## amorphous Al26.4Ta9.7O63.9
r2SCAN+rVV10 results
remark: a learned potential made the glass
mean Born charge (Al): 2.96 e
mean Born charge (O): -2.01 e
mean Born charge (Ta): 5.16 e

## amorphous Si87Ca13 oxynitride with 66% N
r2SCAN+rVV10 results
remark: a learned potential made the glass
mean Born charge (Ca): 2.41 e
mean Born charge (N): -2.30 e
mean Born charge (O): -1.96 e
mean Born charge (Si): 3.16 e

## amorphous Ta15.4Ti15.4O69.2
r2SCAN+rVV10 results
remark: a learned potential made the glass
mean Born charge (O): -2.60 e
mean Born charge (Ta): 6.50 e
mean Born charge (Ti): 5.14 e

## amorphous Al16.4La15.5Mg10.1O58
r2SCAN+rVV10 results
remark: a learned potential made the glass
mean Born charge (Al): 2.59 e
mean Born charge (La): 3.94 e
mean Born charge (Mg): 2.00 e
mean Born charge (O): -2.14 e

## amorphous H40N30Si30 at 2.188 g/cm³
r2SCAN+rVV10 results
remark: a learned potential made the glass
mean Born charge (H): -0.32 e
mean Born charge (N): -2.30 e
mean Born charge (Si): 2.72 e

## amorphous Nb63Si24La13 oxide
r2SCAN+rVV10 results
remark: a learned potential made the glass
mean Born charge (La): 4.41 e
mean Born charge (Nb): 5.68 e
mean Born charge (O): -2.26 e
mean Born charge (Si): 3.86 e

## amorphous Si16.7B13.8Li10.2O59.3
r2SCAN+rVV10 results
remark: a learned potential made the glass
mean Born charge (B): 2.22 e
mean Born charge (Li): 1.05 e
mean Born charge (O): -1.59 e
mean Born charge (Si): 3.15 e

## amorphous tin-germanium-selenium (5 at.% Sn, 38 at.% Ge and 57 at.% Se)
r2SCAN+rVV10 results
remark: a learned potential made the glass
mean Born charge (Ge): 2.29 e
mean Born charge (Se): -1.81 e
mean Born charge (Sn): 3.18 e

## amorphous B0.46H0.29C0.15N0.1 (density 1.851 g/cm³)
r2SCAN+rVV10 results
remark: a learned potential made the glass
mean Born charge (B): 0.84 e
mean Born charge (C): -1.19 e
mean Born charge (H): -0.05 e
mean Born charge (N): -2.04 e

## amorphous Sc17.8Zr10.9Hf7.6O63.7
r2SCAN+rVV10 results
remark: a learned potential made the glass
mean Born charge (Hf): 4.96 e
mean Born charge (O): -2.52 e
mean Born charge (Sc): 3.82 e
mean Born charge (Zr): 5.03 e

## amorphous Al18.2Si13.5Ba7O61.3
r2SCAN+rVV10 results
remark: a learned potential made the glass
mean Born charge (Al): 2.61 e
mean Born charge (Ba): 2.59 e
mean Born charge (O): -1.74 e
mean Born charge (Si): 3.03 e

## amorphous Ti21.2Hf8.2Lu4.8O65.9
r2SCAN+rVV10 results
remark: a learned potential made the glass
mean Born charge (Hf): 5.29 e
mean Born charge (Lu): 4.03 e
mean Born charge (O): -2.57 e
mean Born charge (Ti): 5.05 e

## amorphous germanium-silicon-selenium (44 at.% Ge, 22 at.% Si and 34 at.% Se)
r2SCAN+rVV10 results
remark: a learned potential made the glass
mean Born charge (Ge): 0.86 e
mean Born charge (Se): -1.94 e
mean Born charge (Si): 1.16 e

## amorphous Hf12.9Sc9.3Zr8.2Al5.4O64.2
r2SCAN+rVV10 results
remark: a learned potential made the glass
mean Born charge (Al): 3.00 e
mean Born charge (Hf): 4.94 e
mean Born charge (O): -2.45 e
mean Born charge (Sc): 3.81 e
mean Born charge (Zr): 5.04 e

## amorphous germanium-antimony-tellurium-sulfur (20 at.% Ge, 7 at.% Sb, 23 at.% Te and 50 at.% S)
r2SCAN+rVV10 results
remark: a learned potential made the glass
mean Born charge (Ge): 2.73 e
mean Born charge (S): -1.52 e
mean Born charge (Sb): 2.64 e
mean Born charge (Te): 0.13 e

## amorphous (Bi0.5La0.5)2O3
r2SCAN+rVV10 results
remark: a learned potential made the glass
mean Born charge (Bi): 3.46 e
mean Born charge (La): 4.17 e
mean Born charge (O): -2.54 e

## amorphous Zr16.9Ti14.2La2.7O66.2
r2SCAN+rVV10 results
remark: a learned potential made the glass
mean Born charge (La): 4.54 e
mean Born charge (O): -2.60 e
mean Born charge (Ti): 4.97 e
mean Born charge (Zr): 5.32 e

## amorphous Ti17.2Hf11.3Al5.8O65.7
r2SCAN+rVV10 results
remark: a learned potential made the glass
mean Born charge (Al): 3.17 e
mean Born charge (Hf): 5.26 e
mean Born charge (O): -2.45 e
mean Born charge (Ti): 4.86 e

## amorphous (La0.54Al0.46)2O3
r2SCAN+rVV10 results
remark: a learned potential made the glass
mean Born charge (Al): 2.66 e
mean Born charge (La): 3.98 e
mean Born charge (O): -2.24 e

## amorphous La19.4Ti17.2O63.4
r2SCAN+rVV10 results
remark: a learned potential made the glass
mean Born charge (La): 4.29 e
mean Born charge (O): -2.52 e
mean Born charge (Ti): 4.46 e

## amorphous germanium-antimony-selenium (20 at.% Ge, 26 at.% Sb and 54 at.% Se)
r2SCAN+rVV10 results
remark: a learned potential made the glass
mean Born charge (Ge): 2.29 e
mean Born charge (Sb): 2.44 e
mean Born charge (Se): -2.04 e

## amorphous Al30.7Ti5.4La2.7O61.1
r2SCAN+rVV10 results
remark: a learned potential made the glass
mean Born charge (Al): 2.86 e
mean Born charge (La): 4.04 e
mean Born charge (O): -2.00 e
mean Born charge (Ti): 4.27 e

## amorphous Al7.3Si3.5Te23.8O65.5
r2SCAN+rVV10 results
remark: a learned potential made the glass
mean Born charge (Al): 3.14 e
mean Born charge (O): -2.03 e
mean Born charge (Si): 3.61 e
mean Born charge (Te): 4.09 e

## amorphous Ta59Sc23Ti13La5 oxide
r2SCAN+rVV10 results
remark: a learned potential made the glass
mean Born charge (La): 4.56 e
mean Born charge (O): -2.48 e
mean Born charge (Sc): 4.12 e
mean Born charge (Ta): 5.97 e
mean Born charge (Ti): 4.88 e